Simulation summary

r2SCAN run on ordered Sr₀.₅Ca₀.₅Au₂Sn (#166) finished: nearest neighbours (Ca–Au) = 2.90 Å, nearest neighbours (Au–Sn) = 2.95 Å, nearest neighbours (Sr–Au) = 3.22 Å
r2SCAN+rVV10 run on SrCaPd (P21/m) finished: nearest neighbours (Pd–Pd) = 2.83 Å, nearest neighbours (Ca–Pd) = 2.93 Å, nearest neighbours (Sr–Pd) = 3.12 Å
r2SCAN+rVV10 run on Cu₂CaCs₂Cl₆ (#12) finished: nearest neighbours (Cu–Cl) = 2.22 Å, nearest neighbours (Ca–Cl) = 2.69 Å, nearest neighbours (Cs–Cl) = 3.54 Å
r2SCAN run on Ta₄SiB (#124) finished: nearest neighbours (Ta–B) = 2.44 Å, nearest neighbours (Si–Si) = 2.49 Å